Calculated properties

We ran r2SCAN with HSE06 band edges on a Cl dopant on an O site in ordered Sr$_{0.8}$Ca$_{0.2}$O (space group I4/m, no. 87) (Wyckoff position 2b at (0, 0, 0.5), most favourable chemical potential limit for the defect) (remark: further charges may be stable) and found that its formation energy (charge +1, Fermi level at VBM) is -2.59 eV and its formation energy (charge 0, Fermi level at VBM) is 2.28 eV.
When cadmium sulfide (CdS) (space group P4$_2$/mnm, no. 136) is calculated with r2SCAN+rVV10, the mean Cd on-site force constant is 98 N/m and the mean S on-site force constant is 125 N/m.
We ran r2SCAN+rVV10 on R-3m RbSmSe2(10-14) on Pnma BaBr2(001) and found that its work of separation per unit area is 0.417 J/m2, its minimum interfacial distance is 3.07 angstrom and its interfacial dipole shift is -0.273 eV.
We ran r2SCAN on Co3Se8 (space group R-3) and found that its ΔH$_f$ is -0.26 eV atom⁻¹.
When C24H16Cd2N14O6 (space group P-1) is calculated with r2SCAN+rVV10, the principal EFG component V$_{zz}$ at the Cd site is 4.33 ×10²¹ V/m² and the quadrupole asymmetry parameter for cadmium is 0.76.
When BaHfTeSe2 (space group Pnma) is calculated with r2SCAN+rVV10, the magnetization M is 0.00 Bohr magnetons per atom.
We ran r2SCAN on Ni2GaAl4 (space group R-3m) and found that its principal EFG component V$_{zz}$ at the Ni site is -1.43 ×10²¹ V/m², its quadrupole asymmetry parameter for nickel is 0.00, its abs(C$_Q$) for Ni is 5.61 MHz, its highest-frequency Ni NQR line is 2.80 MHz, its principal EFG component V$_{zz}$ at the Ga site is -15.5 ×10²¹ V/m² and its quadrupole asymmetry parameter for gallium is 0.00.
We ran HSE06 on a (010)-oriented surface of La$_2$InGe (space group Amm2, no. 38) (slab thickness = 4.6 Å) (remark: doubtful: it includes the strain energy of another functional's geometry) and found that its surface energy σ is 1.03 J/m2.
When a (210)-oriented surface of cubic potassium manganese fluoride (top layer half a layer of KF, then MnF$_2$) is calculated with r2SCAN+U, the surface energy σ is 0.63 J/m2.
When Li2HfF6 (space group P-31m) is calculated with PBEsol, the low-frequency dielectric constant is 9.3.
We ran r2SCAN shifted to the HSE06 gap on CaB$_{12}$C$_2$ (space group Imma, no. 74) and found that its long-wavelength index of refraction is 2.73, its optical permittivity ε$_{opt}$ is 7.45, its n(589 nm) is 2.84, its optical anisotropy Δn in the long-wavelength limit is 0.061, its 589 nm birefringence is 0.075 and its direct absorption onset at α = 1 μm⁻¹ is 3.53 eV.
We ran r2SCAN+D3(BJ) on a nanosheet of TiHfTaSe$_6$ (space group Cm, no. 8) (layer number N = 1) and found that its cleavage energy is 0.41 J/m2.
When YbCu$_4$Al$_8$ (space group I4/mmm, no. 139) is calculated with r2SCAN, the principal EFG component V$_{zz}$ at the Cu site is -2.25 ×10²¹ V/m², the quadrupole asymmetry parameter for copper is 0.70, the abs(C$_Q$) for Cu is 12.0 MHz and the highest-frequency Cu NQR line is 6.46 MHz.
When Heusler Ru$_2$TiGa is calculated with r2SCAN, the imaginary part of the dielectric constant due to interband transitions at 3 eV is 29 and the imaginary part of the dielectric constant due to interband transitions at 5 eV is 12.
When ZrAgZn (space group P$\bar{6}$2m, no. 189) (sheared by +3.6% between the [0001] and [1$\bar{1}$00] axes) is calculated with WC, the calculated energy band gap is 0.00 eV.
When ordered Cs$_{0.2}$Na$_{0.8}$Br (space group C2/m, no. 12) is calculated with r2SCAN+rVV10, the calculated minimum direct band gap is 4.60 eV.
We ran r2SCAN on NbRhGa (space group P63/mmc) and found that its Drude plasma energy ħΩ_p is 5.18 eV, its rms band velocity at the Fermi level is 6.40 ×10⁵ m/s, its figure of merit ρ$_{0λ}$ is 12.5 ×10⁻¹⁶ Ω m², its min. plasma freq. is 4.12 eV, its plasma frequency along the direction where it is highest is 6.84 eV and its product of bulk resistivity and mean free path (ρ$_{0λ}$) along the optimal axis is 9.29 ×10⁻¹⁶ Ω m².
When Pd$_2$IrS$_2$ (space group Ibam, no. 72) is calculated with r2SCAN, the Ir 5d partial density of states at the Fermi level per eV per Ir atom is 0.41, the Pd 4d partial density of states at the Fermi level per eV per Pd atom is 0.34 and the S 3p partial density of states at the Fermi level per eV per S atom is 0.26.
We ran PBEsol on Ga$_2$AlPTe$_3$ (space group Cm, no. 8) and found that its ΔH$_f$ is -0.31 eV atom⁻¹.
We ran r2SCAN+rVV10 on Rb$_6$AuBr$_2$Cl$_3$ (space group C2/m, no. 12) and found that its energy above the ground-state hull is 27 meV per atom, its atomisation energy per atom is 3.13 eV atom⁻¹, its crystal density is 3.60 g/cm3 and its SOC-corrected formation energy is -1.807 eV atom⁻¹.
We ran r2SCAN on MgRh$_2$Zn$_2$ (space group C2/m, no. 12) and found that its imaginary part of the dielectric constant due to interband transitions at 3 eV is 10 and its imaginary part of the dielectric constant due to interband transitions at 5 eV is 6.9.
When K$_2$YNpS$_4$ (space group P2/m, no. 10) is calculated with r2SCAN+rVV10, the μ_Np is 3.63 μ_B.
When xenon (Xe) (space group P6$_3$/mmc, no. 194) (pressurized to 4.5 GPa) is calculated with vdW-DF3-opt1, the lowest optical phonon frequency at Γ (imaginary shown as negative) is 45.99 cm^-1.
When Mg3Te4O11 (space group P-1) is calculated with r2SCAN, the m$_e$* is 1.10 m₀.
When Ba$_3$ZrO$_5$ (space group P4/nmm, no. 129) is calculated with r2SCAN, the ΔH$_f$ is -3.23 eV atom⁻¹.
When La$_2$Ga$_2$Se (space group R$\bar{3}$m, no. 166) is calculated with r2SCAN with the coupling to phonons, the r2SCAN electronic specific heat coefficient γ, including any spin-orbit correction is 5.40 mJ/(mol K²).
When a neutral Nb-on-Cu antisite defect in Nb$_2$MoCu (space group P4/mmm, no. 123) (32-atom supercell, referenced to the pure elements) is calculated with PET-MAD-S 1.6 (machine-learned potential), the formation enthalpy is 0.32 eV.
We ran r2SCAN on Am2Ge2O7 (space group Fd-3m) (at 600 K) and found that its ω at 50% κ$_{ph}$ accumulation is 56 cm^-1 and its ω at 90% κ$_{ph}$ accumulation is 216 cm^-1.
We ran r2SCAN on Sc$_3$Ru$_2$Ga (space group P4/mmm, no. 123) and found that its Drude plasma energy ħΩ_p is 5.06 eV, its rms band velocity at the Fermi level is 5.77 ×10⁵ m/s, its figure of merit ρ$_{0λ}$ is 11.9 ×10⁻¹⁶ Ω m², its min. plasma freq. is 3.77 eV, its plasma frequency along the direction where it is highest is 5.59 eV and its product of bulk resistivity and mean free path (ρ$_{0λ}$) along the optimal axis is 9.97 ×10⁻¹⁶ Ω m².
When a (100)-oriented surface of ordered SrSe$_{0.5}$S$_{0.5}$ (space group P4/mmm, no. 123) (top layer half a layer of SrS, then SrSe, from the bulk band edges) is calculated with r2SCAN+rVV10, the surface electron affinity χ is 1.96 eV.
We ran HSE06 on BaCaBi (space group P4/nmm, no. 129) and found that its calculated energy band gap is 0.00 eV.
We ran HSE06 on Cu$_2$BeSnTe$_4$ (space group I$\bar{4}$, no. 82) and found that its calculated minimum direct band gap is 0.99 eV.